Ti₆CSb (R3̄) / HSE / cell volume V (hexagonal axes, 24 atoms): 384.6 Å³ / volume per atom: 16.03 Å³
rhombohedral LaCrO₃ / r²SCAN / cell volume V (hexagonal axes, Z = 6): 352.3 Å³
ZrIn₃ (Fmmm) / r²SCAN / cell volume V: 358.1 Å³ / number of formula units Z: 4 / volume per atom: 22.38 Å³
LaVSb₃ (Pbcm) / r²SCAN+rVV10 / cell volume V: 517.4 Å³ / number of formula units Z: 4 / volume per atom: 25.87 Å³
Mg3Sc (P63/mmc) / r²SCAN+SOC / cell volume V: 182.5 Å³ / number of atoms in the cell: 8
In8P3As5 (P2) / GGA-PBEsol / cell volume V: 434.4 Å³ / number of formula units Z: 1 / volume per atom: 27.15 Å³
NbZr₃N₄ (P6̄m2) / LDA / cell volume V (Z = 1): 89.86 Å³ / volume per atom: 11.23 Å³
KLiSe (P4/nmm) / MACE-MPA-0 (machine-learned potential) / cell volume V: 148.2 Å³ / number of atoms in the cell: 6
VTaC₂ (R3̄m) / HSE / cell volume V (hexagonal axes): 118.8 Å³ / number of atoms in the cell: 12
Cs5H4F (R-3m) / r²SCAN / cell volume V (hexagonal axes, 30 atoms): 932.9 Å³
CaMn₄Fe₃O₁₂ (Im3̄) / r²SCAN+U / cell volume V: 396.8 Å³ / number of atoms in the cell: 40 / volume per atom: 9.920 Å³
Y₅Sn₃ (I4/mcm) / PET-MAD-S 1.6 (machine-learned potential) / cell volume V (32 atoms): 893.5 Å³
ScSbGe₂Se₅ (P3m1) / rVV10 / cell volume V: 226.2 Å³ / number of atoms in the cell: 9
Sc₂YAl₂N₅ (R3̄m) / PET-MAD-S 1.6 (machine-learned potential) / cell volume V (hexagonal axes, Z = 3): 321.0 Å³
Be₂CdZnTe₄ (Cm) / PET-OMat-S (machine-learned potential) / cell volume V: 437.9 Å³ / number of atoms in the cell: 16
RbSn4P3O12 (F-43c) / LAK / cell volume V: 2910 Å³ / number of formula units Z: 8
Ni₄CuAl₃ (P4/mmm) / GGA-PBEsol / cell volume V (8 atoms): 91.77 Å³
AgWO₄ (P1̄) / r²SCAN / cell volume V (12 atoms): 153.5 Å³
InS (P63/mmc) / PET-OMat-S (machine-learned potential) / cell volume V: 93.94 Å³ / number of formula units Z: 2 / volume per atom: 23.48 Å³
Sr₂Rh₄Sn₃Bi (P4̄m2) / r²SCAN / cell volume V: 226.8 Å³ / number of formula units Z: 1
TiTaWCo (F4̄3m) / TM / cell volume V (16 atoms): 238.3 Å³
Hf₂Ta₂Ru (I4/mmm) / r²SCAN / cell volume V (Z = 2): 182.8 Å³ / volume per atom: 18.28 Å³
LaNi₂B₂ (I4/mmm) / GGA-PBE / cell volume V (Z = 2): 135.6 Å³ / volume per atom: 13.56 Å³
HgIn₂TiS₆ (I4₁/amd) / r²SCAN+rVV10 / cell volume V (80 atoms): 1826 Å³